## NbAl2Co (I4/mmm, no. 139), antiferromagnetic order between adjacent (110) planes
r²SCAN results
DOS near EF (about ±0.4 eV): 0.717 states/eV per atom
maximum local spin moment: 1.781 Bohr magnetons

## La2Ag15In2 (R-3m, no. 166)
r²SCAN results
mean net atomic charge of La from Bader analysis: 1.61 e
mean net atomic charge of Ag from Bader analysis: -0.24 e
mean net atomic charge of In from Bader analysis: 0.17 e